Simulation summary

compound; space group; case; theory; lowest Γ-point phonon frequency excluding acoustic modes (imaginary reported as negative) [cm^-1]
cubic antiperovskite Sr3SnO; -; +2.4% biaxial strain parallel to (001); DFT (PBEsol); 73.94
ZnGa2SiAs4; I-42m, #121; +2% biaxial strain parallel to (100); HSE06 hybrid DFT; 82.18